First-principles data

crystal & space group & method & result \\
\hline
hexagonal intermetallic Y$_{8}$CoIn$_{3}$ & P6$_{3}$mc & PBE & conventional cell volume 659.8 Å³; number of formula units Z 2 \\
Ga4NP2Bi & Pmm2 & HSE06 & conventional cell volume (8 atoms) 161.9 Å³ \\
rhombohedral lithium platinum fluoride LiPtF$_{6}$ & R$\bar{3}$ & PBE & conventional cell volume (hexagonal axes) 307.6 Å³; number of formula units Z 3 \\
orthorhombic intermetallic WRhPt & Imm2 & PBEsol & conventional cell volume 87.26 Å³; number of atoms in the cell 6; volume per atom 14.54 Å³ \\
PtIn2 & Fm-3m & RPBE & conventional cell volume 277.1 Å³; number of atoms in the cell 12; volume per atom 23.09 Å³ \\
SrZrF6 & Cmme & r2SCAN+rVV10 & conventional cell volume 434.9 Å³; number of atoms in the cell 32; volume per atom 13.59 Å³ \\
orthorhombic zirconium tin oxide ZrSnO$_{4}$ & Cmmm & rigid-ion Morse (force field) & conventional cell volume (12 atoms) 148.6 Å³; volume per atom 12.38 Å³ \\
tetragonal Mg$_{3}$O(CO$_{3}$)$_{2}$ & I$\bar{4}$2m & r2SCAN & conventional cell volume (Z = 4) 631.2 Å³ \\
monoclinic Hf$_{2}$Sn$_{2}$S$_{3}$TeSe$_{4}$ & Pm & r2SCAN+D3(BJ) & conventional cell volume 309.7 Å³; number of formula units Z 1 \\
monoclinic Hf$_{5}$N$_{5}$O$_{2}$ & C2/m & PBEsol & conventional cell volume (24 atoms) 272.2 Å³; volume per atom 11.34 Å³ \\
tetragonal intermetallic La$_{2}$NiPtBi$_{2}$ & P$\bar{4}$m2 & r2SCAN & conventional cell volume (6 atoms) 159.3 Å³ \\
orthorhombic copper monotelluride & - & r2SCAN & conventional cell volume 96.48 Å³; number of formula units Z 2 \\
orthorhombic barium samarium zinc oxide BaSm$_{2}$ZnO$_{5}$ & Pnma & r2SCAN+D3 & conventional cell volume (Z = 4) 519.8 Å³ \\
chalcopyrite CuAlS2 & I-42d & PBEsol, at 300 K with vibrations, on the crystal relaxed again in that & conventional cell volume (16 atoms) 291.4 Å³ \\
B2 AgSc & Pm$\bar{3}$m & PBE & conventional cell volume (2 atoms) 40.49 Å³ \\
orthorhombic intermetallic Hf$_{3}$Ga$_{3}$Al$_{2}$ & Pmmm & rev-vdW-DF2 & conventional cell volume 143.4 Å³; number of formula units Z 1 \\
rhombohedral intermetallic NiCu$_{4}$ & R$\bar{3}$m & MEAM (force field) & conventional cell volume (hexagonal axes) 174.2 Å³; number of formula units Z 3 \\
orthorhombic Lu(TeO$_{3}$)Br & Pnma & r2SCAN & conventional cell volume (Z = 4) 469.7 Å³ \\
BaPbZr2O6 & Pmm2 & PBEsol & conventional cell volume 146.1 Å³; number of atoms in the cell 10 \\
monoclinic silica & C2 & MACE-MPA-0 (machine-learned potential) & conventional cell volume (Z = 8) 421.0 Å³; volume per atom 17.54 Å³ \\
trigonal ordered PbGe$_{2.5}$Si$_{2.5}$ & P3m1 & PBEsol & conventional cell volume 289.3 Å³; number of atoms in the cell 12 \\
tetragonal Mo$_{3}$Sb$_{4}$AsTe$_{2}$ & I4/mmm & r2SCAN+rVV10 & conventional cell volume 857.6 Å³; number of atoms in the cell 40 \\
cubic intermetallic CeIr$_{2}$ & Fd$\bar{3}$m & PBEsol & conventional cell volume 426.5 Å³; number of atoms in the cell 24 \\
monoclinic Ta$_{3}$Nb$_{5}$GaGe$_{7}$As$_{8}$ & Pm & r2SCAN & conventional cell volume (Z = 1) 406.8 Å³ \\
monoclinic trichlorosulfonium tetrachloroaluminate & Pc & r2SCAN+rVV10 & conventional cell volume 490.5 Å³; number of atoms in the cell 18; volume per atom 27.25 Å³ \\
tetragonal cesium lithium selenide CsLiSe & P4/nmm & r2SCAN+rVV10 & conventional cell volume (Z = 2) 169.8 Å³; volume per atom 28.30 Å³ \\
monoclinic intermetallic Ag$_{5}$InSn & P2$_{1}$/m & r2SCAN & conventional cell volume (14 atoms) 264.2 Å³ \\
trigonal zirconium titanium carbide ZrTiC$_{2}$ & P$\bar{3}$m1 & PBEsol & conventional cell volume 89.98 Å³; number of formula units Z 2 \\
cubic intermetallic PdGa$_{7}$ & Fm$\bar{3}$m & optB86b-vdW & conventional cell volume 545.9 Å³; number of formula units Z 4 \\
tetragonal intermetallic Mn$_{3}$Ag$_{2}$Cu$_{5}$ & P4/mmm & PBEsol & conventional cell volume (Z = 1) 132.1 Å³ \\
tetragonal iron(III) fluoride & I4/mcm & r2SCAN+U & conventional cell volume 221.8 Å³; number of atoms in the cell 16 \\
orthorhombic intermetallic TaRh$_{2}$ & Cmcm & PET-OMat-S (machine-learned potential) & conventional cell volume (Z = 4) 183.5 Å³ \\